Calculated properties

At the CHGNet 0.3.0 (machine-learned potential) level, KBiZr2O6 [P4/mmm] shows a cell volume of 145.1 Å³ and a number of atoms in the cell of 10.
According to r2SCAN+rVV10, Hf2Si3Se [Cmcm] has a unit cell volume (Z = 4) of 408.5 Å³ and a volume per atom of 17.02 Å³.
According to GGA-PBEsol, AlFeGe [P4/nmm] has a unit cell volume (Z = 2) of 83.79 Å³.
According to r²SCAN, Al2NiMg [Cmcm] has a unit cell volume (Z = 4) of 249.0 Å³.
According to r2SCAN+rVV10, Ni2Ir4GaAl [P4/mmm] (remark: doubtful) has a volume of the unit cell (8 atoms) of 104.2 Å³.
At the N12 level, Be2Pb2PAs3 [C2] shows a unit cell volume of 352.8 Å³, a number of formula units Z of 2 and a volume per atom of 22.05 Å³.
At the PBE+U level, Cr4FeMnO8 [Imm2] shows a cell volume V of 313.9 Å³, a number of formula units Z of 2 and a volume per atom of 11.21 Å³.
At the GGA-PBEsol level, Rh3Ir [P-6m2] shows a unit cell volume (4 atoms) of 54.77 Å³ and a volume per atom of 13.69 Å³.